Computed values

compound & space group & method & birefringence δ & optical index n \\
\hline
Li2CN2 & I4/mmm & r2SCAN, of the electrons alone & 0.414 & 1.622 \\